DFT results

* MgCu2GeTe4 (I-42m): MACE-MPA-0 (machine-learned potential) min. optical phonon freq. at Γ (imag. as negative) 46.39 cm-1
* PtAgCu2 (I4/mmm): GGA-PBEsol min. optical phonon freq. at Γ (imag. as negative) 114.5 cm-1